Calculated properties

crystal  space group  case  method  remark  result
Ti$_2$MnSi$_2$  P4/mbm  -  DFT (r2SCAN)  -  worst-axis ρ$_{0λ}$ 18.0 ×10⁻¹⁶ Ω m²; degree of transport spin polarisation 15 %
MgHfZr$_2$  R3m  -  DFT (r2SCAN)  -  average Mg Bader charge 0.99 e; average Hf Bader charge 0.15 e; average Zr Bader charge -0.55 e
yttrium pentaphosphide  P2$_1$/m  holes in the valence band  HSE06 with spin–orbit coupling  -  highest power factor normalised by the relaxation time at 300 K with a Seebeck coefficient of magnitude no less than 100 microvolts per K 3.4 ×10¹⁰ W/(m K² s); highest power factor normalised by the relaxation time at 600 K with a Seebeck coefficient of magnitude no less than 100 microvolts per K 14 ×10¹⁰ W/(m K² s)
WMo5  P-3m1  -  DFT (PBEsol)  -  basal-plane resistivity due to electron-phonon scattering at 300 K 5.672 μΩ-cm; phonon-limited resistivity along the c axis at 300 K 5.561 μΩ-cm; electron-phonon coupling parameter 0.399; 300 K electron mean free path 12.71 nm
Tl2CdTe4  I-4  -  r2SCAN+rVV10  -  magnetic moment per atom 0.0 μB per atom
SrMg$_{11}$  I4$_1$/amd  -  DFT (r2SCAN)  -  imaginary dielectric function ε$_2$ (interband only) at 3 eV 3.5; imaginary dielectric function ε$_2$ (interband only) at 5 eV 0.86
SrTa$_2$N$_4$  Cmcm  CB electrons  r2SCAN with spin–orbit coupling  The undoped crystal's own electrons and holes change the coefficient by 10 μV/K or more up to 10¹⁸ per cm³ at 600 K and up to 10¹⁹ at 900 K, and the second set's often at heavier doping and lower temperature too. Those values hang on the gap, and on giving electrons and holes the same relaxation time. r2SCAN usually makes a gap too narrow. HSE06 gives these bands a gap of 1.15 eV  peak relaxation-time-normalized power factor at 300 K 3.6 ×10¹⁰ W/(m K² s); peak relaxation-time-normalized power factor at 600 K 9.7 ×10¹⁰ W/(m K² s); peak relaxation-time-normalized power factor at 900 K 18 ×10¹⁰ W/(m K² s)
YNi$_2$  Fd$\bar{3}$m  -  DFT (r2SCAN)  -  imaginary dielectric function ε$_2$ (interband only) at 3 eV 14; imaginary dielectric function ε$_2$ (interband only) at 5 eV 7.4